{"formula": "InAlGa2P4", "sg": "Cm", "xc": "PBE", "unit-cell volume [Å³]": 354.7, "number of formula units Z": 2}
{"formula": "MgCdZnTe3", "sg": "Imm2", "xc": "PET-OMat-S (machine-learned potential)", "conventional cell volume [Å³]": 400.8, "number of formula units Z": 2}
{"formula": "Hf2S2TeSe", "sg": "P3m1", "xc": "optB88-vdW", "cell volume V [Å³]": 300.2, "number of atoms in the cell": 12}
{"formula": "yttrium oxyiodide", "sg": "P4/nmm", "xc": "vdW-DF3-opt2", "unit cell volume [Å³]": 140.2, "number of formula units Z": 2, "volume per atom [Å³]": 23.37}
{"formula": "CaHN", "sg": "I4mm", "xc": "PBEsol", "volume of the unit cell (Z = 2) [Å³]": 68.73, "volume per atom [Å³]": 11.45}
{"formula": "indium monotelluride", "sg": "P-6m2", "xc": "LDA", "unit cell volume (8 atoms) [Å³]": 274.0}
{"formula": "PbCd3Se4", "sg": "I-42m", "xc": "LDA", "volume of the conventional unit cell (Z = 2) [Å³]": 470.2}
{"formula": "IrGe", "sg": "P213", "xc": "optB88-vdW", "unit cell volume (8 atoms) [Å³]": 122.5, "volume per atom [Å³]": 15.31}
{"formula": "NiW8", "sg": "I4/mmm", "xc": "EAM (force field)", "unit cell volume (Z = 2) [Å³]": 279.6, "volume per atom [Å³]": 15.53}
{"formula": "B5N4Sb", "sg": "I-4", "xc": "LDA", "volume of the conventional unit cell [Å³]": 154.1, "number of atoms in the cell": 20}
{"formula": "AgHgInS3", "sg": "Cm", "xc": "HISS+SOC", "unit-cell volume [Å³]": 296.7, "number of formula units Z": 2}
{"formula": "BaP2O6", "sg": "P-31m", "xc": "r2SCAN", "unit-cell volume [Å³]": 106.0, "number of formula units Z": 1, "volume per atom [Å³]": 11.78}
{"formula": "LuCu6Ta7O22", "sg": "R-3", "xc": "r2SCAN", "unit cell volume (hexagonal axes, Z = 3) [Å³]": 1287, "volume per atom [Å³]": 11.92}
{"formula": "La2MnN3", "sg": "Immm", "xc": "r2SCAN+rVV10", "cell volume V [Å³]": 181.2, "number of formula units Z": 2}
{"formula": "stibnite-type BiSbSe3", "xc": "r2SCAN+rVV10", "cell volume V [Å³]": 560.2, "number of atoms in the cell": 20}
{"formula": "Mn3Sn", "sg": "P63/mmc", "xc": "BEEF-vdW", "cell volume [Å³]": 122.5, "number of formula units Z": 2}
{"formula": "FeCoPd4", "sg": "Cm", "xc": "SevenNet-0 (machine-learned potential)", "cell volume V [Å³]": 169.9, "number of formula units Z": 2}
{"formula": "SrMgAu2", "sg": "P4/mmm", "xc": "r2SCAN+SOC", "unit-cell volume [Å³]": 89.34, "number of atoms in the cell": 4}
{"formula": "PZT 50/50", "sg": "R3m", "xc": "MACE-MPA-0+D3(BJ) (machine-learned potential)", "cell volume V (hexagonal axes, 30 atoms) [Å³]": 411.5}
{"formula": "body-centered cubic titanium", "xc": "LDA", "unit cell volume (2 atoms) [Å³]": 31.57}
{"formula": "La3Au3Sb4", "sg": "I-43d", "xc": "r2SCAN+D4", "conventional cell volume [Å³]": 1050, "number of atoms in the cell": 40}
{"formula": "HfO2", "sg": "Pmn21", "xc": "PBEsol", "conventional cell volume (Z = 2) [Å³]": 65.45}
{"formula": "Y2O3", "sg": "R-3c", "xc": "r2SCAN", "conventional cell volume (hexagonal axes) [Å³]": 437.0, "number of formula units Z": 6, "volume per atom [Å³]": 14.57}
{"formula": "MnAu5In", "sg": "P4/mmm", "xc": "MACE-MPA-0 (machine-learned potential)", "unit-cell volume [Å³]": 138.4, "number of atoms in the cell": 7}